| Formula | Symmetry | System | Theory | Remark | Result |
|---|---|---|---|---|---|
| Hf1 N2 V1 Zr1 | Cm | - | PBEsol+DMFT | - | electronic heat capacity coefficient γ 5.835 mJ/(mol K²) |
| WIrCo2 | Cmcm | (001) surface, 8.3 Å film | PBEsol+DMFT | - | electronic heat capacity coefficient γ 23.428 mJ/(mol K²) |
| MgPtIn | F-43m | - | GGA-PBEsol | - | lowest optical phonon at the zone centre (negative if imaginary) 143.0 cm⁻¹; mean linear thermal expansion coefficient at 300 K 11.01 10⁻⁶/K; mean Grüneisen parameter at 300 K 1.603; heat capacity at constant pressure at 300 K 73.38 J/(mol K); entropy at 298.15 K 113.79 J/(mol K) |
| O12 Pu6 U1 | R3̄ | - | r²SCAN | - | energy above hull 0.0 meV/atom; cohesive energy 6.68 eV/atom; states at Fermi level 0.90 per eV per atom; unenhanced Sommerfeld coefficient 40.3 mJ/(mol K²); density 10.87 g/cm³; formation energy with spin-orbit coupling -3.564 eV/atom |
| TaNb3Zn8 | P3m1 | - | r²SCAN | - | energy above hull 3 meV/atom; cohesive energy 3.46 eV/atom; states at Fermi level 0.37 per eV per atom; unenhanced Sommerfeld coefficient 10.3 mJ/(mol K²); density 9.26 g/cm³; formation energy with spin-orbit coupling -0.211 eV/atom |
| amorphous B67Si33 oxynitride with 50% N | - | - | r2SCAN+rVV10 | a learned potential made the glass | vibrational entropy at 300 K 1.27 k_B per atom; zero-point energy 128 meV/atom |
| Fe8 Hf3 Y1 | R3m | - | r²SCAN | - | energy above hull 32 meV/atom; cohesive energy 5.21 eV/atom; states at Fermi level 0.52 per eV per atom; unenhanced Sommerfeld coefficient 14.6 mJ/(mol K²); density 9.89 g/cm³; formation energy with spin-orbit coupling -0.167 eV/atom |
| In1 Pt9 Zr2 | P4/mmm | - | r²SCAN | - | energy above hull 0.0 meV/atom; cohesive energy 6.33 eV/atom; states at Fermi level 0.34 per eV per atom; unenhanced Sommerfeld coefficient 9.7 mJ/(mol K²); density 17.5 g/cm³; formation energy with spin-orbit coupling -0.885 eV/atom |
| Ga1 La2 Pt6 Si1 | Pmmn | - | r²SCAN | - | energy above hull 28 meV/atom; cohesive energy 6.03 eV/atom; states at Fermi level 0.46 per eV per atom; unenhanced Sommerfeld coefficient 10.9 mJ/(mol K²); density 12.88 g/cm³; formation energy with spin-orbit coupling -1.045 eV/atom |
| NiAl | P6/mmm | - | PBEsol+DMFT | - | electronic heat capacity coefficient γ 1.980 mJ/(mol K²) |
| F7 Sr1 Ta1 | P2₁/m | - | r²SCAN | - | vibrational entropy (50 K) 23.4 J/(mol K); vibrational entropy (100 K) 70.2 J/(mol K); vibrational entropy (200 K) 156.6 J/(mol K); vibrational entropy (298 K) 225.0 J/(mol K); vibrational entropy (600 K) 365.4 J/(mol K); vibrational entropy (1000 K) 477.0 J/(mol K) |
| Y6SnS4 | Cmcm | - | r²SCAN | - | energy above hull 11 meV/atom; cohesive energy 5.47 eV/atom; states at Fermi level 0.41 per eV per atom; unenhanced Sommerfeld coefficient 10.6 mJ/(mol K²); density 5.00 g/cm³; formation energy with spin-orbit coupling -1.853 eV/atom |
| Ce3 K4 Na1 S8 | R3̄m | - | r2SCAN+rVV10 | - | energy above hull 13 meV/atom; cohesive energy 4.56 eV/atom; states at Fermi level 0.92 per eV per atom; unenhanced Sommerfeld coefficient 34.6 mJ/(mol K²); density 3.32 g/cm³ |
| In2 La1 Y9 | P4/mmm | - | r²SCAN | - | energy above hull 70 meV/atom; cohesive energy 4.00 eV/atom; states at Fermi level 0.78 per eV per atom; unenhanced Sommerfeld coefficient 22.2 mJ/(mol K²); density 5.24 g/cm³ |
| MgTi4Co5 | P4/mmm | - | PBEsol+DMFT at 600 K with a fixed double counting | - | magnetic ions' share of the states at the poorer edge of the gap by DMFT, taken as 0 if there is no gap or a wide band sets it 0.00 %; electronic heat capacity coefficient by DMFT 42.2 mJ/(mol K²) |
| MnGa2 | P4/mmm | - | r2SCAN, harmonic, at constant volume | - | harmonic heat capacity at 298 K by r2SCAN 71.1 J/(mol K) |
| Hg1 Sb2 | P3̄m1 | - | r2SCAN, harmonic | - | ratio of the lowest phonon gap's upper edge to its lower (1 if there is no gap) by r2SCAN 1.22; zero-point energy by r2SCAN 14.4 meV per atom; vibrational entropy at 298 K by r2SCAN 160.2 J/(mol K) |
| Ag1 La1 Ni1 Zn1 | R3m | - | PBEsol+DMFT | - | electronic heat capacity coefficient γ 7.104 mJ/(mol K²) |
| Mg1 P2 Zr1 | R3̄m | - | GGA-PBEsol | - | lowest optical phonon at the zone centre (negative if imaginary) 146.1 cm⁻¹; mean linear thermal expansion coefficient at 300 K 10.68 10⁻⁶/K; mean Grüneisen parameter at 300 K 1.505; heat capacity at constant pressure at 300 K 92.04 J/(mol K); entropy at 298.15 K 108.72 J/(mol K) |
| (Al₂O₃)₀.₄₉₃(SiO₂)₀.₅₀₇ glass | - | - | r2SCAN+rVV10 | a learned potential made the glass | vibrational entropy at 300 K 1.60 k_B per atom; zero-point energy 96.2 meV/atom |
| Ni5 Pt2 | C2/m | - | r2SCAN+DMFT at 600 K with a fixed double counting | - | magnetic ions' share of the states at the poorer edge of the gap by DMFT, taken as 0 if there is no gap or a wide band sets it 0.00 %; electronic heat capacity coefficient by DMFT 58.1 mJ/(mol K²) |
| Al5 Ti1 W2 | P4/mmm | - | PBEsol+DMFT | - | electronic heat capacity coefficient γ 11.128 mJ/(mol K²) |
| Ag1 La8 Rh5 | I4̄ | - | r²SCAN | - | energy above hull 4 meV/atom; cohesive energy 5.05 eV/atom; states at Fermi level 0.28 per eV per atom; unenhanced Sommerfeld coefficient 9.2 mJ/(mol K²); density 7.69 g/cm³ |
| Hf3Zn4Ga2 | C2/m | - | r²SCAN | - | energy above hull 1 meV/atom; cohesive energy 3.81 eV/atom; states at Fermi level 0.34 per eV per atom; unenhanced Sommerfeld coefficient 7.20 mJ/(mol K²); density 10.45 g/cm³; formation energy with spin-orbit coupling -0.401 eV/atom |
| Al3 Co1 Ru2 | P4/mmm | - | PBEsol+DMFT | - | electronic heat capacity coefficient γ 11.550 mJ/(mol K²) |
| Mg1 Na3 P1 | P4/nmm | - | r2SCAN, harmonic, at constant volume | - | harmonic heat capacity at 298 K by r2SCAN 117.5 J/(mol K) |
| Hg1 O3 V1 | P1̄ | - | r2SCAN+rVV10 | - | vibrational entropy (50 K) 21.0 J/(mol K); vibrational entropy (100 K) 47.5 J/(mol K); vibrational entropy (200 K) 92.5 J/(mol K); vibrational entropy (298 K) 127.5 J/(mol K); vibrational entropy (600 K) 202.0 J/(mol K); vibrational entropy (1000 K) 262.0 J/(mol K) |
| NiAlP | F-43m | (110) surface, 11.5 Å film | PBEsol+DMFT | - | electronic heat capacity coefficient γ 1.626 mJ/(mol K²) |
| Au2 Ga1 Sr2 | C2/m | - | r²SCAN | - | energy above hull 44 meV/atom; cohesive energy 3.38 eV/atom; states at Fermi level 0.67 per eV per atom; unenhanced Sommerfeld coefficient 7.90 mJ/(mol K²); density 8.05 g/cm³; formation energy with spin-orbit coupling -0.733 eV/atom |
| In1 Sn1 Zr6 | P6̄m2 | - | r²SCAN | - | energy above hull 23 meV/atom; cohesive energy 5.31 eV/atom; states at Fermi level 0.55 per eV per atom; unenhanced Sommerfeld coefficient 10.32 mJ/(mol K²); density 7.24 g/cm³; formation energy with spin-orbit coupling -0.339 eV/atom |
| Eu1 Np1 P2 | R3̄m | - | r²SCAN | - | energy above hull 0.0 meV/atom; cohesive energy 4.83 eV/atom; states at Fermi level 1.22 per eV per atom; unenhanced Sommerfeld coefficient 11.48 mJ/(mol K²); density 7.57 g/cm³; formation energy with spin-orbit coupling -1.500 eV/atom |
| Ag1 Au2 Mg1 | I4̄m2 | - | r²SCAN | - | energy above hull 7 meV/atom; cohesive energy 3.21 eV/atom; states at Fermi level 0.27 per eV per atom; unenhanced Sommerfeld coefficient 2.56 mJ/(mol K²); density 12.61 g/cm³; formation energy with spin-orbit coupling -0.359 eV/atom |